Calculated properties

| compound | space group | case | theory | remark | result |
|---|---|---|---|---|---|
| Ga2TeS2 | I41md | N on S's site | r2SCAN+rVV10 with HSE06 band edges | further charges may be stable | number of unpaired electrons (q = 0) 1; number of unpaired electrons (q = -1) 0.00 |
| rhombohedral Y<sub>2</sub>Fe<sub>17</sub> | R-3m | - | r2SCAN | - | cell volume per atom 13.8 Å³ per atom |
| Rb<sub>3</sub>Hg<sub>2</sub>ZnF<sub>9</sub> | P-3m1 | - | r2SCAN | - | F 2p electron count per atom (filled states) 5.8; fluorine 2p band centre (filled states only, valence band top at zero) -2.82 eV |
| SrCoO<sub>6</sub>Br | P312 | +1% [0001] uniaxial strain, lateral dimensions fixed | PBEsol | doubtful | one-third of the trace of the high-frequency dielectric tensor 7.982; long-wavelength refractive index n<sub>∞</sub> averaged over polarisation directions 2.825 |
| Nb4SiTe4 | Pbam | - | r2SCAN+rVV10 | - | Nb RMS displacement per axis at 298 K 0.078 Å; Si RMS displacement per axis at 298 K 0.075 Å; Te RMS displacement per axis at 298 K 0.099 Å |
| CaNi<sub>2</sub>O<sub>3</sub>(O<sub>2</sub>) | Pmmn | (021) slab, 2 O termination above O | r2SCAN | - | E<sub>surf</sub> 0.71 J m-2 |
| ordered Ga<sub>0.8</sub>Al<sub>0.2</sub>P<sub>0.8</sub>As<sub>0.2</sub> | I-4m2 | - | HSE12 | - | calculated band gap 2.37 eV |
| NbW<sub>6</sub>Mo<sub>5</sub> | Immm | - | r2SCAN | - | ⟨ε<sub>2</sub>^inter⟩ (800–2500 nm) 29 |
| AlTe | C2/m | - | r2SCAN+rVV10 | - | cell volume per atom 33.7 Å³ per atom |
| La<sub>5</sub>Al<sub>4</sub>Br<sub>4</sub> | I4/mcm | - | r2SCAN+rVV10 | metallic, and in good metals electrons carry most of the heat | K/G 1.60; longitudinal acoustic velocity 4.26 km/s; transverse wave speed c<sub>T</sub> 2.49 km/s; v<sub>m</sub> 2.76 km/s; Θ<sub>D</sub> 275 K; theoretical minimum κ<sub>L</sub> 0.58 W/m-K |
| Sn3MoF9 | Cc | - | r2SCAN+U | - | convex hull distance ΔE<sub>hull</sub> 38 meV per atom; calculated density 4.00 g/cm^3; SOC-corrected formation energy -2.490 eV per atom |
| 2H-LaBr<sub>2</sub> | - | - | HSE06 | - | calculated band gap 1.17 eV |
| Sr3Si on amorphous Al2O3 | - | - | r2SCAN | a learned potential made the glass; this method failed a lab check: effective work function on HfO₂ | metal gate effective work function 3.340 eV |
| Mg4Ir7Ge6 | Im-3m | - | r2SCAN | - | principal EFG component V<sub>zz</sub> at the Mg site 2.96 ×10²¹ V/m²; EFG asymmetry parameter η at the Mg site 0.00; modulus of the magnesium nuclear quadrupole coupling e²Qq/h 14.2 MHz; highest-frequency Mg NQR line 4.27 MHz; principal EFG component V<sub>zz</sub> at the Ge site -5.36 ×10²¹ V/m²; EFG asymmetry parameter η at the Ge site 0.00 |
| Y(0001)/fluorite-structured BaF<sub>2</sub>(110) interface | - | - | r2SCAN+rVV10 with HSE06 band edges | - | E<sub>c</sub> − E<sub>F</sub> at the interface 1.77 eV |
| Sc<sub>2</sub>AgAu | Fm-3m | - | r2SCAN | - | PDOS(E<sub>F</sub>) of scandium 3d orbitals per eV per atom of Sc 0.79; PDOS(E<sub>F</sub>) of silver 4d orbitals per eV per atom of Ag 0.064; PDOS(E<sub>F</sub>) of gold 5d orbitals per eV per atom of Au 0.085 |
| LiNa<sub>2</sub>BiBr<sub>6</sub> | R3 | - | r2SCAN | doubtful | reciprocal of the direction-averaged inverse hole effective mass 3.118 mₑ |
| MgRhAg | P3m1 | - | r2SCAN | - | C<sub>11</sub> 200 GPa; C<sub>12</sub> 96.3 GPa; C<sub>13</sub> 68.0 GPa; C<sub>33</sub> 221 GPa; C<sub>44</sub> 38.1 GPa; C<sub>14</sub> 29.7 GPa |
| Sc<sub>2</sub>TiAlC | P4/mmm | - | MACE-MPA-0 (machine-learned potential) | - | G<sub>VRH</sub> 82.16 GPa; Young's modulus (Voigt–Reuss–Hill average) 196.1 GPa; single-crystal elastic constant C11 199.7 GPa; single-crystal elastic constant C12 40.38 GPa; single-crystal elastic constant C13 61.59 GPa; single-crystal elastic constant C33 242.3 GPa |
| Ca<sub>3</sub>BN<sub>3</sub> | P4/mmm | B monovacancy | HSE06 | - | (2-/3-) triple acceptor level above the valence band 1.20 eV; (2-/3-) triple acceptor level below the conduction band 0.13 eV |
| AgCd2InS4 | I-42m | N on S's site | r2SCAN+rVV10 with HSE06 band edges | - | no-phonon line energy for electron trapping by the defect in charge state 0 1.07 eV; Franck–Condon shift for electron capture at charge 0 0.22 eV; average phonon energy for electron capture in charge state 0 31 meV; lower limit on the Huang–Rhys factor for electron capture by a center of charge 0 7.0; classical ΔE<sub>b</sub> for nonradiative electron capture at charge 0 0.84 eV; E<sub>em</sub> (radiative e⁻ capture, initial charge 0) 0.86 eV |
| alpha-PtO<sub>2</sub> | P-3m1 | - | HSE06+BSE | - | refractive index at 589 nm including excitonic effects 3.131 |
| Y<sub>2</sub>Co<sub>2</sub>SnGeC | Cm | - | r2SCAN | - | slope of ln(magnetic moment) vs. ln(volume) 3.13; bulk modulus (K) 105 GPa |
| HgGaCl4 | P-1 | - | r2SCAN+rVV10 | - | cell volume per atom 26.5 Å³ per atom |
| Hf3ZrO8 | I-42m | holes | r2SCAN + SOC | - | 600 K Seebeck coefficient when doped to 1e+18 carriers per cubic centimeter 868 uV/K; 600 K Seebeck coefficient when doped to 1e+19 carriers per cubic centimeter 669 uV/K; 600 K Seebeck coefficient when doped to 1e+20 carriers per cubic centimeter 471 uV/K; 600 K Seebeck coefficient when doped to 1e+21 carriers per cubic centimeter 275 uV/K |
| I-42d MgSiAs2(001) on I-42m Cu2ZnSiTe4(001) | - | - | r2SCAN+rVV10 with HSE06 band edges | - | valence-band edge of MgSiAs<sub>2</sub> above that of Cu<sub>2</sub>ZnSiTe<sub>4</sub> 0.13 eV; conduction-band edge of MgSiAs<sub>2</sub> above that of Cu<sub>2</sub>ZnSiTe<sub>4</sub> 1.01 eV |
| YbAg<sub>2</sub> | I4/mmm | - | r2SCAN | - | formation enthalpy -0.27 eV per atom |
| SnSe<sub>3</sub> | P2<sub>1</sub>/m | at T = 300 K | r2SCAN+rVV10 | - | phonon thermal conductivity along the a axis 0.97 W/m-K; lattice thermal conductivity κ<sub>l</sub> in the b direction 1.1 W/m-K; LTC along the c-axis 0.72 W/m-K |
| SrHg2 | Imma | - | r2SCAN | - | daylight transmission at 10 nm thickness 34 %; hyperbolic window width 0.00 eV; ⟨ε<sub>2</sub>^inter⟩ (800–2500 nm) 29 |
| TbCoSi<sub>3</sub> | I4mm | - | r2SCAN | - | ⟨ε<sub>2</sub>^inter⟩ (800–2500 nm) 30 |
| Nb3SI3Br4 | P3m1 | - | r2SCAN+rVV10 | - | shortest Nb–S distance 2.39 Å; shortest Nb–Br distance 2.56 Å; shortest Nb–I distance 2.88 Å |
| LaInS<sub>3</sub> | Pnma | S-site F, 4c site (0.35, 0.25, 0.51), most favorable growth conditions for this defect | r2SCAN with HSE06 band edges | - | formation energy ΔE<sub>f</sub> with the Fermi level at the center of the bandgap 0.06 eV |